Calculated properties

At the PBE level, KScSi2O6 in C2/c shows a net moment of 0.00 μB/formula unit.
At the r2SCAN level, Cr2GeO6 in Pnma shows a net moment of 4.00 μB/formula unit.
At the r2SCAN level, PdAs in Fm-3m shows a net moment of 0.00 μB/formula unit.
According to HSE06, Ba2GeO3(TeO3) in P2_12_12_1 has a net moment of 0.00 μB/formula unit.